Calculated properties

Within DFT (r2SCAN), rhombohedral Dy$_{2}$AuAl$_{6}$Si$_{4}$(0001) [R$\bar{3}$m] (terminated by Al over Si) is found to have a vertical relaxation of surface aluminum (negative towards the centre of the slab) of -0.12 Å.